{"formula": "strontium tin oxide (Sr3Sn2O7)", "sg": "Cmc21", "xc": "r2SCAN", "Debye average elastic wave velocity (v_m) [km s⁻¹]": 3.69, "maximum sound velocity over all directions [km s⁻¹]": 6.31, "minimum sound velocity over all directions [km s⁻¹]": 2.80, "acoustic impedance Z (polycrystal) [MRayl]": 36.5, "Cahill minimum thermal conductivity κ_min at 300 K [W m⁻¹ K⁻¹]": 1.04}
{"formula": "SrZnOTe", "sg": "P63mc", "xc": "r2SCAN", "Debye average elastic wave velocity (v_m) [km s⁻¹]": 2.52, "maximum sound velocity over all directions [km s⁻¹]": 4.40, "minimum sound velocity over all directions [km s⁻¹]": 2.14, "acoustic impedance Z (polycrystal) [MRayl]": 21.5, "Cahill minimum thermal conductivity κ_min at 300 K [W m⁻¹ K⁻¹]": 0.56}
{"formula": "barium palladium sulfide (BaPdS2)", "sg": "Cmcm", "xc": "r2SCAN", "Debye average elastic wave velocity (v_m) [km s⁻¹]": 2.15, "maximum sound velocity over all directions [km s⁻¹]": 4.25, "minimum sound velocity over all directions [km s⁻¹]": 1.22, "acoustic impedance Z (polycrystal) [MRayl]": 18.6, "Cahill minimum thermal conductivity κ_min at 300 K [W m⁻¹ K⁻¹]": 0.47}